* rocksalt strontium sulfide: derived from diffusion Monte Carlo on cohesion (with LDA's fixed nodes) and from the RPA on formation and cohesion (on r2SCAN's orbitals) cohesive-energy deficit in the random-phase approximation (RPA) 0.14 eV/atom
* zincblende boron phosphide in F4̄3m: derived from diffusion Monte Carlo on cohesion (with LDA's fixed nodes) and from the RPA on formation and cohesion (on r2SCAN's orbitals) cohesive-energy deficit in the random-phase approximation (RPA) 0.21 eV/atom
* MgBe₂Se₃ in Cmc2₁: derived from diffusion Monte Carlo on cohesion (with LDA's fixed nodes) and from the RPA on formation and cohesion (on r2SCAN's orbitals) cohesive-energy deficit in the random-phase approximation (RPA) 0.18 eV/atom